## CoFe3B4 (No. 6)
r2SCAN meta-GGA results
largest atomic moment: 2.13 μB
magnetisation: 0.00 T
size of the spin polarisation at Fermi level: 0.00 %
lead of parallel spins over the best other order: -44 meV per magnetic atom

## InTlB2O6 (No. 148)
PET-OMAD-S (machine-learned potential) results
volume: 11.0 Å³ per atom

## Cu3SrO3 (No. 12)
r2SCAN meta-GGA results
density: 6.01 g/cm³
energy above competing phases: 39 meV/atom
cohesive energy: 4.43 eV/atom
states at Fermi level: 0.09 per eV per atom

## C18H8N4O2 (C2/m), +2% uniaxial strain along [100]
rVV10 results
remark: doubtful
mean electron mass: 1.32 electron masses

## Mg4VO5 (I4/m)
HSE06 hybrid DFT results
volume: 9.4 Å³ per atom

## Ga3PdLa (No. 119)
r2SCAN meta-GGA results
unscreened plasma energy of free electrons: 4.90 eV
least unscreened plasma energy over polarisations: 4.71 eV
lowest plasmon: 13.38 eV
sunlight absorbed by an opaque piece: 42 %
daylight through a 10 nm film: 25 %
width of hyperbolic range: 0.00 eV

## ZrCu2Si (No. 63)
r2SCAN meta-GGA results
mean Bader basin volume (Cu): 14.0 Å³
mean Bader basin volume (Zr): 13.9 Å³
mean Bader basin volume (Si): 16.2 Å³

## RbAuBr4 (P21/c)
r2SCAN + spin-orbit coupling results
remark: The undoped crystal's own electrons and holes change the coefficient by 10 μV/K or more up to 10¹⁸ per cm³ at 900 K, and the second set's often at heavier doping and lower temperature too. Those values hang on the gap, and on giving electrons and holes the same relaxation time. r2SCAN usually makes a gap too narrow; The holes are so heavy that they may hop rather than move in bands, which the calculation assumes
undoped Seebeck coefficient (900 K): -136 μV/K

## tetragonal YOCl (P4/nmm)
r2SCAN meta-GGA results
rms displacement along one axis at 0 K (Y): 0.037 Å
rms displacement along one axis at 0 K (O): 0.053 Å
rms displacement along one axis at 0 K (Cl): 0.058 Å

## VCu2AgSe4 (No. 111)
PET-OMAD-S (machine-learned potential) results
bulk modulus: 32 GPa

## C16H18N2 (No. 2)
r2SCAN+rVV10 results
nearest neighbours (C–H): 1.08 Å
nearest neighbours (N–N): 1.26 Å
nearest neighbours (C–C): 1.38 Å

## BaSrSbBr (R3m)
DFT (PBEsol) results
energy of formation: -1.55 eV per atom

## La6PTe5 (C2/m)
r2SCAN+rVV10 results
states at Fermi level with spin-orbit coupling: 0.54 per eV per atom

## CeNa2KBr6 (No. 146)
r2SCAN+U shifted to the HSE06 gap results
onset of direct absorption at 1 per μm: 6.25 eV
computed onset above band gap: 1.39 eV
onset of direct absorption at 10 per μm: 6.45 eV
direct absorption at 589 nm: 0.00 per μm
efficiency of an ideal solar cell 0.5 μm thick by direct absorption: 0.0 %

## Ba2GeSi3O10 (P21)
r2SCAN meta-GGA results
remark: signs depend on the cell's orientation
piezoelectric stress coefficient (e14): 0.01 C/m²
piezoelectric stress coefficient (e16): 0.02 C/m²
piezoelectric stress coefficient (e21): 0.01 C/m²
piezoelectric stress coefficient (e22): -0.04 C/m²
piezoelectric stress coefficient (e23): -0.02 C/m²
piezoelectric stress coefficient (e25): 0.03 C/m²

## Be2MgS3 (No. 36)
GW (G₀W₀@r2SCAN) results
computed band gap: 5.90 eV